[dielectric-dependent PBE0] amorphous Ti0.7Hf0.3O2 on 4H-SiC (remark: a learned potential made the glass): theoretical insulator gap = 4.92 eV
[the study of adsorption in HSE06+D4 (starting from r²SCAN+rVV10's structures)] wurtzite CdS (P63mc), (11-20) surface (remark: at this coverage): adsorption energy of H by HSE06+D4 = 1.45 eV
[r²SCAN+rVV10] TlNpSnBr6 (P-31c): site moments (Np) = 3.76 μB
[HSE06] YSc2In3Se6 (C2/m), Sc vacancy: transition level above valence band (0/-1) = 0.00 eV, transition level below conduction band (0/-1) = 0.73 eV, transition level above valence band (-1/-2) = 0.00 eV, transition level below conduction band (-1/-2) = 0.73 eV, transition level above valence band (-2/-3) = 0.02 eV, transition level below conduction band (-2/-3) = 0.71 eV
[r²SCAN+DMFT at 600 K with a fixed double counting, paramagnetic] Ti₂MnFe₃ (No. 194): paramagnet's gap by DMFT = 0.0 eV, instantaneous local moment by DMFT = 2.19 μB
[r²SCAN] LiLu₂NbO₆ (No. 146): lowest optical phonon at the zone centre (negative if imaginary) = 111.6 cm⁻¹, mean electronic relative permittivity = 4.022, long-wavelength refractive index (mean over directions) = 2.006, birefringence (extraordinary less ordinary index) = -0.062
[HSE06] Rb₆NiSi₂O₈ (No. 2): theoretical band gap = 4.37 eV
[PET-OMat-S (machine-learned potential)] Hf₂CrN₃ (No. 139): formation energy = -1.37 eV per atom
[r²SCAN] EuMoO₄F (No. 14): highest phonon frequency = 976 cm-1, mean phonon frequency = 347 cm-1, Debye temperature of the mean phonon frequency = 666 K, widest phonon gap = 249 cm-1, zero point energy = 64.5 meV/atom, isochoric specific heat at 298 K = 0.409 J/(g K)
[MS-PBEl] Ti₂Au₂C (No. 166): density of states within about 0.2 eV of the Fermi level = 0.428 states/eV per atom
[HSE06] Ga2SiO5 (Pnma), carriers: electrons: least vertical distance from the electrons' band to the next, near its edge, in HSE06, up to 5 eV = 2.55 eV
[r²SCAN] V₅Ru₆Pt (No. 71): plasma frequency = 2.63 eV, rms Fermi velocity = 2.26 ×10⁵ m/s, resistivity times mean free path = 18.8 ×10⁻¹⁶ Ω m², lowest plasma frequency = 2.19 eV, highest plasma frequency = 3.06 eV, resistivity times mean free path along best axis = 14.7 ×10⁻¹⁶ Ω m²